DFT results

## B₃N₂Sb (space group C2/m, monoclinic)
DFT-LDA results
unit cell volume: 266.3 Å³
number of atoms in the cell: 24